DFT results

BaIr2Zn2 (I4/mmm) was studied in r2SCAN, where its imaginary part of the dielectric constant due to interband transitions at 0.5 eV equals 21, its imaginary part of the dielectric constant due to interband transitions at 0.75 eV equals 19, its imaginary part of the dielectric constant due to interband transitions at 1 eV equals 22, its imaginary part of the dielectric constant due to interband transitions at 1.25 eV equals 24, its imaginary part of the dielectric constant due to interband transitions at 1.5 eV equals 27 and its imaginary part of the dielectric constant due to interband transitions at 2 eV equals 31.

Within r2SCAN, Mo2CuAl5 (P4/mmm) is found to have an imaginary part of the dielectric constant due to interband transitions at 0.5 eV of 1.9, an imaginary part of the dielectric constant due to interband transitions at 0.75 eV of 4.6, an imaginary part of the dielectric constant due to interband transitions at 1 eV of 11, an imaginary part of the dielectric constant due to interband transitions at 1.25 eV of 14, an imaginary part of the dielectric constant due to interband transitions at 1.5 eV of 15 and an imaginary part of the dielectric constant due to interband transitions at 2 eV of 19.

Within r2SCAN, Y2PdGa (P4/mmm) is found to have an imaginary part of the dielectric constant due to interband transitions at 0.5 eV of 68, an imaginary part of the dielectric constant due to interband transitions at 0.75 eV of 44, an imaginary part of the dielectric constant due to interband transitions at 1 eV of 30, an imaginary part of the dielectric constant due to interband transitions at 1.25 eV of 24, an imaginary part of the dielectric constant due to interband transitions at 1.5 eV of 23 and an imaginary part of the dielectric constant due to interband transitions at 2 eV of 17.

Sr3YS4 (Cmmm) was studied in r²SCAN+rVV10, where its imaginary part of the dielectric constant due to interband transitions at 0.5 eV equals 0.10, its imaginary part of the dielectric constant due to interband transitions at 0.75 eV equals 0.05, its imaginary part of the dielectric constant due to interband transitions at 1 eV equals 1.6, its imaginary part of the dielectric constant due to interband transitions at 1.25 eV equals 0.90, its imaginary part of the dielectric constant due to interband transitions at 1.5 eV equals 0.50 and its imaginary part of the dielectric constant due to interband transitions at 2 eV equals 0.43.

Mg4AgSn (C2/c) was studied in r2SCAN, where its imaginary part of the dielectric constant due to interband transitions at 3 eV equals 8.7 and its imaginary part of the dielectric constant due to interband transitions at 5 eV equals 1.7.

Within r2SCAN, FeNi6Pd (P-6m2) is found to have an imaginary part of the dielectric constant due to interband transitions at 0.5 eV of 64, an imaginary part of the dielectric constant due to interband transitions at 0.75 eV of 38, an imaginary part of the dielectric constant due to interband transitions at 1 eV of 36, an imaginary part of the dielectric constant due to interband transitions at 1.25 eV of 34, an imaginary part of the dielectric constant due to interband transitions at 1.5 eV of 33 and an imaginary part of the dielectric constant due to interband transitions at 2 eV of 27.

Within r2SCAN, Mg2Cu (I4/mcm) is found to have an imaginary part of the dielectric constant due to interband transitions at 0.5 eV of 88, an imaginary part of the dielectric constant due to interband transitions at 0.75 eV of 60, an imaginary part of the dielectric constant due to interband transitions at 1 eV of 61, an imaginary part of the dielectric constant due to interband transitions at 1.25 eV of 46, an imaginary part of the dielectric constant due to interband transitions at 1.5 eV of 23 and an imaginary part of the dielectric constant due to interband transitions at 2 eV of 8.7.

Within r2SCAN, Cr2Co3Zn (P4/mmm) is found to have an imaginary part of the dielectric constant due to interband transitions at 3 eV of 26 and an imaginary part of the dielectric constant due to interband transitions at 5 eV of 6.4.

Within r2SCAN, Y6SnSe3S2 (C2/m) is found to have an imaginary part of the dielectric constant due to interband transitions at 0.5 eV of 71, an imaginary part of the dielectric constant due to interband transitions at 0.75 eV of 28, an imaginary part of the dielectric constant due to interband transitions at 1 eV of 16, an imaginary part of the dielectric constant due to interband transitions at 1.25 eV of 11, an imaginary part of the dielectric constant due to interband transitions at 1.5 eV of 7.2 and an imaginary part of the dielectric constant due to interband transitions at 2 eV of 6.4.

Ca2Zn4InGe3 (P-4m2) was studied in r2SCAN, where its imaginary part of the dielectric constant due to interband transitions at 0.5 eV equals 15, its imaginary part of the dielectric constant due to interband transitions at 0.75 eV equals 14, its imaginary part of the dielectric constant due to interband transitions at 1 eV equals 20, its imaginary part of the dielectric constant due to interband transitions at 1.25 eV equals 16, its imaginary part of the dielectric constant due to interband transitions at 1.5 eV equals 17 and its imaginary part of the dielectric constant due to interband transitions at 2 eV equals 21.

Within r2SCAN, Ru3ZnAl4 (P4/mmm) is found to have an imaginary part of the dielectric constant due to interband transitions at 3 eV of 9.5 and an imaginary part of the dielectric constant due to interband transitions at 5 eV of 8.0.

Within r2SCAN, Ca3Pd4Si2 (C2/m) is found to have an imaginary part of the dielectric constant due to interband transitions at 0.5 eV of 60, an imaginary part of the dielectric constant due to interband transitions at 0.75 eV of 34, an imaginary part of the dielectric constant due to interband transitions at 1 eV of 26, an imaginary part of the dielectric constant due to interband transitions at 1.25 eV of 19, an imaginary part of the dielectric constant due to interband transitions at 1.5 eV of 17 and an imaginary part of the dielectric constant due to interband transitions at 2 eV of 11.

Ti2FeCo (P4/mmm) was studied in r2SCAN, where its imaginary part of the dielectric constant due to interband transitions at 3 eV equals 24 and its imaginary part of the dielectric constant due to interband transitions at 5 eV equals 10.

Within r2SCAN, ZrPdAuGa (F-43m) is found to have an imaginary part of the dielectric constant due to interband transitions at 3 eV of 11 and an imaginary part of the dielectric constant due to interband transitions at 5 eV of 14.

Ti2NbAs2 (P4/mbm) was studied in r2SCAN, where its imaginary part of the dielectric constant due to interband transitions at 3 eV equals 14 and its imaginary part of the dielectric constant due to interband transitions at 5 eV equals 12.

Zr3Fe2Co (P4/mmm) was studied in r2SCAN, where its imaginary part of the dielectric constant due to interband transitions at 3 eV equals 17 and its imaginary part of the dielectric constant due to interband transitions at 5 eV equals 12.

Within r2SCAN, SrAg2Al (P63/mmc) is found to have an imaginary part of the dielectric constant due to interband transitions at 0.5 eV of 15, an imaginary part of the dielectric constant due to interband transitions at 0.75 eV of 8.8, an imaginary part of the dielectric constant due to interband transitions at 1 eV of 15, an imaginary part of the dielectric constant due to interband transitions at 1.25 eV of 13, an imaginary part of the dielectric constant due to interband transitions at 1.5 eV of 6.3 and an imaginary part of the dielectric constant due to interband transitions at 2 eV of 7.5.

Within r2SCAN, DyAu3Al7 (R-3c) is found to have an imaginary part of the dielectric constant due to interband transitions at 3 eV of 22 and an imaginary part of the dielectric constant due to interband transitions at 5 eV of 7.0.

MgNiAs (Pnma) was studied in r2SCAN, where its imaginary part of the dielectric constant due to interband transitions at 0.5 eV equals 40, its imaginary part of the dielectric constant due to interband transitions at 0.75 eV equals 21, its imaginary part of the dielectric constant due to interband transitions at 1 eV equals 20, its imaginary part of the dielectric constant due to interband transitions at 1.25 eV equals 13, its imaginary part of the dielectric constant due to interband transitions at 1.5 eV equals 6.7 and its imaginary part of the dielectric constant due to interband transitions at 2 eV equals 9.7.

Zr2TiPd (P4/mmm) was studied in r2SCAN, where its imaginary part of the dielectric constant due to interband transitions at 3 eV equals 12 and its imaginary part of the dielectric constant due to interband transitions at 5 eV equals 9.0.

HfPd (Cmcm) was studied in r2SCAN, where its imaginary part of the dielectric constant due to interband transitions at 0.5 eV equals 53, its imaginary part of the dielectric constant due to interband transitions at 0.75 eV equals 55, its imaginary part of the dielectric constant due to interband transitions at 1 eV equals 45, its imaginary part of the dielectric constant due to interband transitions at 1.25 eV equals 34, its imaginary part of the dielectric constant due to interband transitions at 1.5 eV equals 29 and its imaginary part of the dielectric constant due to interband transitions at 2 eV equals 17.

Within r2SCAN, CaRh3Si2 (Imma) is found to have an imaginary part of the dielectric constant due to interband transitions at 3 eV of 8.8 and an imaginary part of the dielectric constant due to interband transitions at 5 eV of 7.6.

W2C (Pnnm) was studied in r2SCAN, where its imaginary part of the dielectric constant due to interband transitions at 0.5 eV equals 60, its imaginary part of the dielectric constant due to interband transitions at 0.75 eV equals 50, its imaginary part of the dielectric constant due to interband transitions at 1 eV equals 38, its imaginary part of the dielectric constant due to interband transitions at 1.25 eV equals 36, its imaginary part of the dielectric constant due to interband transitions at 1.5 eV equals 30 and its imaginary part of the dielectric constant due to interband transitions at 2 eV equals 20.

Within r2SCAN, TiZnSn (Amm2) is found to have an imaginary part of the dielectric constant due to interband transitions at 3 eV of 15 and an imaginary part of the dielectric constant due to interband transitions at 5 eV of 15.

Ca3IrAg (Fmmm) was studied in r2SCAN, where its imaginary part of the dielectric constant due to interband transitions at 3 eV equals 6.1 and its imaginary part of the dielectric constant due to interband transitions at 5 eV equals 5.1.

Within r2SCAN, Y2Pd9Pt (P4/mmm) is found to have an imaginary part of the dielectric constant due to interband transitions at 3 eV of 20 and an imaginary part of the dielectric constant due to interband transitions at 5 eV of 8.0.

Ag4Te (I4/m) was studied in r2SCAN, where its imaginary part of the dielectric constant due to interband transitions at 3 eV equals 11 and its imaginary part of the dielectric constant due to interband transitions at 5 eV equals 6.8.

Cu2InSn (Pmm2) was studied in r2SCAN, where its imaginary part of the dielectric constant due to interband transitions at 0.5 eV equals 92, its imaginary part of the dielectric constant due to interband transitions at 0.75 eV equals 74, its imaginary part of the dielectric constant due to interband transitions at 1 eV equals 61, its imaginary part of the dielectric constant due to interband transitions at 1.25 eV equals 45, its imaginary part of the dielectric constant due to interband transitions at 1.5 eV equals 26 and its imaginary part of the dielectric constant due to interband transitions at 2 eV equals 20.

Within r2SCAN, Zr3Al4C6 (R-3m) is found to have an imaginary part of the dielectric constant due to interband transitions at 0.5 eV of 12, an imaginary part of the dielectric constant due to interband transitions at 0.75 eV of 7.9, an imaginary part of the dielectric constant due to interband transitions at 1 eV of 12, an imaginary part of the dielectric constant due to interband transitions at 1.25 eV of 15, an imaginary part of the dielectric constant due to interband transitions at 1.5 eV of 16 and an imaginary part of the dielectric constant due to interband transitions at 2 eV of 6.3.

Within r2SCAN, LaIrSn2 (Cmcm) is found to have an imaginary part of the dielectric constant due to interband transitions at 0.5 eV of 38, an imaginary part of the dielectric constant due to interband transitions at 0.75 eV of 29, an imaginary part of the dielectric constant due to interband transitions at 1 eV of 20, an imaginary part of the dielectric constant due to interband transitions at 1.25 eV of 18, an imaginary part of the dielectric constant due to interband transitions at 1.5 eV of 14 and an imaginary part of the dielectric constant due to interband transitions at 2 eV of 16.

Within r2SCAN, NbNiAs (Pnma) is found to have an imaginary part of the dielectric constant due to interband transitions at 3 eV of 16 and an imaginary part of the dielectric constant due to interband transitions at 5 eV of 9.6.

MgZnSn2 (P4/mmm) was studied in r2SCAN, where its imaginary part of the dielectric constant due to interband transitions at 0.5 eV equals 102, its imaginary part of the dielectric constant due to interband transitions at 0.75 eV equals 48, its imaginary part of the dielectric constant due to interband transitions at 1 eV equals 38, its imaginary part of the dielectric constant due to interband transitions at 1.25 eV equals 23, its imaginary part of the dielectric constant due to interband transitions at 1.5 eV equals 25 and its imaginary part of the dielectric constant due to interband transitions at 2 eV equals 17.